DFT results

* CrPt6Ga (No. 123): r2SCAN reflectance at 450 nm 62 %, reflectance at 550 nm 59 %, reflectance at 633 nm 61 %, reflectance at 650 nm 61 %